{"compound": "amorphous B-Si-O-N (cation ratio B:Si = 50:50, N/(N+O) = 0.3)", "method": "r2SCAN+rVV10", "remark": "a learned potential made the glass; the cells have voids", "average Born effective charge of B [e]": 2.08, "average Born effective charge of N [e]": -1.92, "average Born effective charge of O [e]": -1.67, "average Born effective charge of Si [e]": 3.22}
{"compound": "amorphous GaSnZnOx (Ga:Sn:Zn = 35:33:32)", "method": "r2SCAN+rVV10", "remark": "a learned potential made the glass", "average Born effective charge of Ga [e]": 2.97, "average Born effective charge of O [e]": -2.03, "average Born effective charge of Sn [e]": 3.95, "average Born effective charge of Zn [e]": 2.19}
{"compound": "amorphous In-Zn-O (cation ratio In:Zn = 57:43)", "method": "r2SCAN+rVV10", "remark": "a learned potential made the glass", "average Born effective charge of In [e]": 3.19, "average Born effective charge of O [e]": -2.12, "average Born effective charge of Zn [e]": 2.12}
{"compound": "amorphous InSiSnOx (In:Si:Sn = 51:26:23)", "method": "r2SCAN+rVV10", "remark": "a learned potential made the glass", "average Born effective charge of In [e]": 3.28, "average Born effective charge of O [e]": -1.97, "average Born effective charge of Si [e]": 3.29, "average Born effective charge of Sn [e]": 3.96}
{"compound": "amorphous Si-Al-Sr-O-N (cation ratio Si:Al:Sr = 58:33:9, N/(N+O) = 0.27)", "method": "r2SCAN+rVV10", "remark": "a learned potential made the glass", "average Born effective charge of Al [e]": 2.71, "average Born effective charge of N [e]": -2.14, "average Born effective charge of O [e]": -1.82, "average Born effective charge of Si [e]": 3.12, "average Born effective charge of Sr [e]": 2.52}
{"compound": "amorphous Al63Si32B5 oxynitride with 33% N", "method": "r2SCAN+rVV10", "remark": "a learned potential made the glass", "average Born effective charge of Al [e]": 2.76, "average Born effective charge of B [e]": 2.12, "average Born effective charge of N [e]": -2.20, "average Born effective charge of O [e]": -1.90, "average Born effective charge of Si [e]": 3.13}
{"compound": "amorphous Hf70Lu30 oxynitride with 50% N", "method": "r2SCAN+rVV10", "remark": "a learned potential made the glass", "average Born effective charge of Hf [e]": 4.72, "average Born effective charge of Lu [e]": 3.73, "average Born effective charge of N [e]": -3.29, "average Born effective charge of O [e]": -2.70}
{"compound": "amorphous silicon calcium oxide (Ca/(Si+Ca) = 0.11)", "method": "r2SCAN+rVV10", "remark": "a learned potential made the glass", "average Born effective charge of Ca [e]": 2.31, "average Born effective charge of O [e]": -1.65, "average Born effective charge of Si [e]": 3.22}
{"compound": "amorphous hafnium tantalum oxide (Ta/(Hf+Ta) = 0.18)", "method": "r2SCAN+rVV10", "remark": "a learned potential made the glass", "average Born effective charge of Hf [e]": 5.08, "average Born effective charge of O [e]": -2.50, "average Born effective charge of Ta [e]": 5.90}
{"compound": "amorphous Ge–Si–S (17 at.% Ge, 33 at.% Si and 50 at.% S)", "method": "r2SCAN+rVV10", "remark": "a learned potential made the glass", "average Born effective charge of Ge [e]": 0.81, "average Born effective charge of S [e]": -1.50, "average Born effective charge of Si [e]": 1.83}
{"compound": "amorphous Si3N3H4 (ρ = 2.188 g/cm³)", "method": "r2SCAN+rVV10", "remark": "a learned potential made the glass", "average Born effective charge of H [e]": -0.32, "average Born effective charge of N [e]": -2.30, "average Born effective charge of Si [e]": 2.72}
{"compound": "amorphous Ge38As28Se34", "method": "r2SCAN+rVV10", "remark": "a learned potential made the glass", "average Born effective charge of As [e]": -0.31, "average Born effective charge of Ge [e]": 1.97, "average Born effective charge of Se [e]": -1.95}
{"compound": "amorphous AlHfLaOx (Al:Hf:La = 40:38:22)", "method": "r2SCAN+rVV10", "remark": "a learned potential made the glass", "average Born effective charge of Al [e]": 2.87, "average Born effective charge of Hf [e]": 4.76, "average Born effective charge of La [e]": 4.14, "average Born effective charge of O [e]": -2.28}
{"compound": "amorphous Zn53Ga39Sn8 oxide", "method": "r2SCAN+rVV10", "remark": "a learned potential made the glass", "average Born effective charge of Ga [e]": 2.92, "average Born effective charge of O [e]": -2.02, "average Born effective charge of Sn [e]": 3.95, "average Born effective charge of Zn [e]": 2.12}
{"compound": "amorphous Ge–As–Te–Se (28 at.% Ge, 31 at.% As, 16 at.% Te and 25 at.% Se)", "method": "r2SCAN+rVV10", "remark": "a learned potential made the glass", "average Born effective charge of As [e]": 0.14, "average Born effective charge of Ge [e]": 1.95, "average Born effective charge of Se [e]": -1.64, "average Born effective charge of Te [e]": -1.11}